Calculations on Rb$_{2}$FeF$_{5}$ (Pnma, orthorhombic) with r²SCAN+U yield an isochoric heat capacity (50 K) of 57.6 J/(mol K), an isochoric heat capacity (100 K) of 110.4 J/(mol K), an isochoric heat capacity (200 K) of 158.4 J/(mol K), an isochoric heat capacity (298 K) of 177.6 J/(mol K), an isochoric heat capacity (600 K) of 193.6 J/(mol K) and an isochoric heat capacity (1000 K) of 196.8 J/(mol K).
With r2SCAN, we obtain for Tl$_{2}$Ni$_{3}$Se$_{4}$ (Fmmm, orthorhombic) an isochoric heat capacity (50 K) of 102.6 J/(mol K), an isochoric heat capacity (100 K) of 160.2 J/(mol K), an isochoric heat capacity (200 K) of 201.6 J/(mol K), an isochoric heat capacity (298 K) of 213.3 J/(mol K), an isochoric heat capacity (600 K) of 221.4 J/(mol K) and an isochoric heat capacity (1000 K) of 223.2 J/(mol K).
Calculations on grandidierite MgAl$_{3}$SiO$_{6}$(BO$_{3}$) with r2SCAN yield an isochoric heat capacity (50 K) of 12 J/(mol K), an isochoric heat capacity (100 K) of 56 J/(mol K), an isochoric heat capacity (200 K) of 158 J/(mol K), an isochoric heat capacity (298 K) of 226 J/(mol K), an isochoric heat capacity (600 K) of 318 J/(mol K) and an isochoric heat capacity (1000 K) of 351 J/(mol K).
With r2SCAN, we obtain for Mn$_{3}$RhS$_{6}$ (R$\bar{3}$, rhombohedral) an isochoric heat capacity (50 K) of 49 J/(mol K), an isochoric heat capacity (100 K) of 128 J/(mol K), an isochoric heat capacity (200 K) of 203 J/(mol K), an isochoric heat capacity (298 K) of 227 J/(mol K), an isochoric heat capacity (600 K) of 243 J/(mol K) and an isochoric heat capacity (1000 K) of 247 J/(mol K).
Calculations on SrCu$_{2}$GeS$_{4}$ (C2, monoclinic) with r2SCAN yield an isochoric heat capacity (50 K) of 64.8 J/(mol K), an isochoric heat capacity (100 K) of 117.6 J/(mol K), an isochoric heat capacity (200 K) of 165.6 J/(mol K), an isochoric heat capacity (298 K) of 182.4 J/(mol K), an isochoric heat capacity (600 K) of 195.2 J/(mol K) and an isochoric heat capacity (1000 K) of 197.6 J/(mol K).
Calculations on K$_{2}$ZnSi$_{2}$O$_{6}$ (C222$_{1}$, orthorhombic) with r2SCAN yield an isochoric heat capacity (50 K) of 45 J/(mol K), an isochoric heat capacity (100 K) of 98 J/(mol K), an isochoric heat capacity (200 K) of 160 J/(mol K), an isochoric heat capacity (298 K) of 196 J/(mol K), an isochoric heat capacity (600 K) of 245 J/(mol K) and an isochoric heat capacity (1000 K) of 263 J/(mol K).
With r2SCAN, we obtain for Na$_{2}$Cu(NO$_{3}$)$_{4}$ (P2$_{1}$/c, monoclinic) an isochoric heat capacity (50 K) of 95 J/(mol K), an isochoric heat capacity (100 K) of 182 J/(mol K), an isochoric heat capacity (200 K) of 256 J/(mol K), an isochoric heat capacity (298 K) of 302 J/(mol K), an isochoric heat capacity (600 K) of 393 J/(mol K) and an isochoric heat capacity (1000 K) of 437 J/(mol K).
With r2SCAN, we obtain for Sr$_{3}$Ga$_{3}$Ge$_{2}$SbO$_{14}$ (P321, trigonal) an isochoric heat capacity (50 K) of 83 J/(mol K), an isochoric heat capacity (100 K) of 202 J/(mol K), an isochoric heat capacity (200 K) of 350 J/(mol K), an isochoric heat capacity (298 K) of 432 J/(mol K), an isochoric heat capacity (600 K) of 527 J/(mol K) and an isochoric heat capacity (1000 K) of 557 J/(mol K).
Calculations on beta-lithium beryllium silicate (Li2BeSiO4) with r2SCAN yield an isochoric heat capacity (50 K) of 4.8 J/(mol K), an isochoric heat capacity (100 K) of 26.4 J/(mol K), an isochoric heat capacity (200 K) of 81.6 J/(mol K), an isochoric heat capacity (298 K) of 121.6 J/(mol K), an isochoric heat capacity (600 K) of 172.0 J/(mol K) and an isochoric heat capacity (1000 K) of 188.8 J/(mol K).
With r2SCAN, we obtain for Sr$_{3}$Ga$_{2}$N$_{4}$ (C2/c, monoclinic) an isochoric heat capacity (50 K) of 39.6 J/(mol K), an isochoric heat capacity (100 K) of 93.6 J/(mol K), an isochoric heat capacity (200 K) of 157.5 J/(mol K), an isochoric heat capacity (298 K) of 187.2 J/(mol K), an isochoric heat capacity (600 K) of 213.3 J/(mol K) and an isochoric heat capacity (1000 K) of 220.5 J/(mol K).
With r2SCAN, we obtain for CsIn$_{3}$ (I$\bar{4}$m2, tetragonal) an isochoric heat capacity (50 K) of 65.6 J/(mol K), an isochoric heat capacity (100 K) of 87.2 J/(mol K), an isochoric heat capacity (200 K) of 96.4 J/(mol K), an isochoric heat capacity (298 K) of 98.0 J/(mol K), an isochoric heat capacity (600 K) of 99.2 J/(mol K) and an isochoric heat capacity (1000 K) of 99.6 J/(mol K).
Calculations on Zr2FePtSb2 (I-42d) with r2SCAN yield an isochoric heat capacity (50 K) of 38.4 J/(mol K), an isochoric heat capacity (100 K) of 93.6 J/(mol K), an isochoric heat capacity (200 K) of 131.4 J/(mol K), an isochoric heat capacity (298 K) of 141.0 J/(mol K), an isochoric heat capacity (600 K) of 147.6 J/(mol K) and an isochoric heat capacity (1000 K) of 148.8 J/(mol K).
Calculations on aluminum phosphite (Al$_{2}$(HPO$_{3}$)$_{3}$) (P6$_{3}$/m, hexagonal) with r2SCAN yield an isochoric heat capacity (50 K) of 26 J/(mol K), an isochoric heat capacity (100 K) of 78 J/(mol K), an isochoric heat capacity (200 K) of 168 J/(mol K), an isochoric heat capacity (298 K) of 230 J/(mol K), an isochoric heat capacity (600 K) of 330 J/(mol K) and an isochoric heat capacity (1000 K) of 379 J/(mol K).
Calculations on CH8BeF4LiNO (P21/c) with r²SCAN+rVV10 yield an isochoric heat capacity (50 K) of 44 J/(mol K), an isochoric heat capacity (100 K) of 99 J/(mol K), an isochoric heat capacity (200 K) of 162 J/(mol K), an isochoric heat capacity (298 K) of 204 J/(mol K), an isochoric heat capacity (600 K) of 282 J/(mol K) and an isochoric heat capacity (1000 K) of 335 J/(mol K).
Calculations on Na$_{2}$MoBr$_{6}$ (R$\bar{3}$, rhombohedral) with r²SCAN+U+rVV10 yield an isochoric heat capacity (50 K) of 101.7 J/(mol K), an isochoric heat capacity (100 K) of 170.1 J/(mol K), an isochoric heat capacity (200 K) of 207.9 J/(mol K), an isochoric heat capacity (298 K) of 216.9 J/(mol K), an isochoric heat capacity (600 K) of 222.3 J/(mol K) and an isochoric heat capacity (1000 K) of 224.1 J/(mol K).
With r²SCAN+U, we obtain for Ca$_{2}$BiCrO$_{6}$ (Cmc2$_{1}$, orthorhombic) an isochoric heat capacity (50 K) of 37 J/(mol K), an isochoric heat capacity (100 K) of 93 J/(mol K), an isochoric heat capacity (200 K) of 163 J/(mol K), an isochoric heat capacity (298 K) of 197 J/(mol K), an isochoric heat capacity (600 K) of 232 J/(mol K) and an isochoric heat capacity (1000 K) of 243 J/(mol K).